Simulation summary

With r2SCAN, we obtain for monoclinic Ag2Au6Mg (space group C2/m) an energy above hull (E_hull) of 67 meV per atom, a cohesion energy of 3.26 eV/atom, a DOS(E_F) of 0.28 per eV per atom, a bare Sommerfeld coefficient of 5.94 mJ/(mol K²), a volumetric mass density of 14.67 g/cm3 and a ΔH_f (incl. SOC) of -0.159 eV/atom.

Calculations on tetragonal Ni16Y7 (space group I-42m) with r2SCAN yield an energy above hull (E_hull) of 1 meV per atom, a cohesion energy of 4.86 eV/atom, a DOS(E_F) of 0.82 per eV per atom, a bare Sommerfeld coefficient of 44.4 mJ/(mol K²) and a volumetric mass density of 7.34 g/cm3.

With r2SCAN, we obtain for Heusler AuCuZn2 an energy above hull (E_hull) of 15 meV per atom, a cohesion energy of 2.72 eV/atom, a DOS(E_F) of 0.23 per eV per atom, a bare Sommerfeld coefficient of 2.20 mJ/(mol K²), a volumetric mass density of 11.49 g/cm3 and a ΔH_f (incl. SOC) of -0.169 eV/atom.

With r2SCAN, we obtain for tetragonal IrLa2Pt3Sn4 (space group P-4m2) an energy above hull (E_hull) of 29 meV per atom, a cohesion energy of 5.39 eV/atom, a DOS(E_F) of 0.58 per eV per atom, a bare Sommerfeld coefficient of 13.6 mJ/(mol K²), a volumetric mass density of 11.29 g/cm3 and a ΔH_f (incl. SOC) of -0.869 eV/atom.

With r2SCAN, we obtain for orthorhombic Ca3Cu2Si4Zn2 (space group Immm) an energy above hull (E_hull) of 42 meV per atom, a cohesion energy of 3.68 eV/atom, a DOS(E_F) of 0.36 per eV per atom, a bare Sommerfeld coefficient of 9.3 mJ/(mol K²) and a volumetric mass density of 3.95 g/cm3.

With r2SCAN, we obtain for tetragonal BiMgZr (space group P4/nmm) an energy above hull (E_hull) of 0.0 meV per atom, a cohesion energy of 3.67 eV/atom, a DOS(E_F) of 0.24 per eV per atom, a bare Sommerfeld coefficient of 1.71 mJ/(mol K²), a volumetric mass density of 7.35 g/cm3 and a ΔH_f (incl. SOC) of -0.409 eV/atom.

Calculations on CsEuF3 (space group Pm-3m) with r2SCAN yield an energy above hull (E_hull) of 19 meV per atom, a cohesion energy of 4.68 eV/atom, a DOS(E_F) of 0.13 per eV per atom, a bare Sommerfeld coefficient of 1.55 mJ/(mol K²) and a volumetric mass density of 5.20 g/cm3.

Calculations on orthorhombic CoSe8Ta8 (space group Pnma) with r2SCAN yield an energy above hull (E_hull) of 0.0 meV per atom, a cohesion energy of 5.95 eV/atom, a DOS(E_F) of 0.37 per eV per atom, a bare Sommerfeld coefficient of 14.8 mJ/(mol K²), a volumetric mass density of 10.59 g/cm3 and a ΔH_f (incl. SOC) of -0.743 eV/atom.